DFT results

Q: What does HSE06 give for MgCdSSe (Cm, no. 8)?
A: The enthalpy of formation is -1.13 eV atom⁻¹.

Task: estimate the HSE06 result for a tin atom occupying an antimony lattice site (Sn_Sb) (next to 4 In) in Ga3In3As4Sb2 (Pmm2, no. 25) (1 out of 4).
Answer: calculated HOMO-LUMO energy gap ΔEHL 0.000 eV

Task: estimate the r²SCAN result for intermetallic HfZrNi6 (P63/mmc, no. 194).
Answer: calculated energy band gap 0.00 eV

Task: estimate the DD-RSH-CAM result for Cd2Hg2ZnS5 (R3m) (+1.5% biaxial strain in the (0001) plane).
Answer: calculated lowest direct band-gap energy E_dir 1.436 eV

Task: estimate the SCAN result for intermetallic TaMo4 (R-3m, no. 166).
Answer: calculated energy band gap 0.00 eV

Q: What does PBEsol give for intermetallic Y4Ni2ZnGa (R-3m, no. 166)?
A: The enthalpy of formation is -0.40 eV atom⁻¹.

Q: What does rev-vdW-DF2 give for hafnium triselenide (Cmcm, no. 63)?
A: The volume is 23.7 Å^3/atom.

Task: estimate the r²SCAN result for tetragonal thulium pyrogermanate (remark: 4f levels left out).
Answer: E above hull 19 meV atom⁻¹ and theoretical density 7.13 g/cm^3

Task: estimate the r2SCAN+rVV10 result for the Pt3Sn(111)/1L-SnS2 junction.
Answer: unrelaxed work of separation W_sep 1.201 J m-2, vertical distance between the monolayer and the surface 2.334 Å, contact work function 5.188 eV and E_vac(with sheet) − E_vac(without sheet) -0.067 eV

Q: What does r²SCAN give for CeReB4 (Pbam)?
A: The C11 is 512 GPa, the C12 is 90.7 GPa, the C13 is 122 GPa, the C22 is 513 GPa, the C23 is 125 GPa and the C33 is 468 GPa.

Task: estimate the rev-vdW-DF2 result for Ta4Pd3Pt3 (Cmmm) (remark: doubtful: it includes the strain energy of another functional's geometry).
Answer: formation energy referenced to the I4/mmm phases of Ta2Pd3 and Ta2Pt3 -9.212 meV atom⁻¹

Q: What does r2SCAN+U give for ZnScCrO4 (Imma)?
A: The √⟨u_a²⟩ of Zn at 298 K is 0.069 Å, the r.m.s. amplitude of vibration of zinc parallel to the b axis at 298 K is 0.078 Å, the root-mean-square displacement of zinc along the c axis at 298 K is 0.072 Å, the √⟨u_a²⟩ of Sc at 298 K is 0.071 Å, the r.m.s. amplitude of vibration of scandium parallel to the b axis at 298 K is 0.059 Å and the root-mean-square displacement of scandium along the c axis at 298 K is 0.067 Å.

Q: What does r2SCAN+rVV10 give for the Pd(001)/delafossite-type CuAlO2(01−12) interface (remark: this method failed a lab check: a work of adhesion's change between two substrates)?
A: The W_sep is 1.44 J m-2, the work of adhesion (lesser of the work of separation and twice the metal surface energy) is 1.44 J m-2 and the wetting angle is 108 degrees.

Q: What does r²SCAN give for intermetallic Hf2TaNi (P4/mmm, no. 123)?
A: The enthalpy of formation is -0.16 eV atom⁻¹.

Task: estimate the r²SCAN result for the hafnium zirconium cobalt arsenide Hf2ZrCo4As4 (Pm, no. 6).
Answer: volume 15.7 Å^3/atom

Q: What does isotropic Eliashberg theory in r2SCAN give for Y2Mg3Ru (P4/mmm) (spin-orbit: if heavy)?
A: The isotropic Eliashberg Tc is 0.0 K.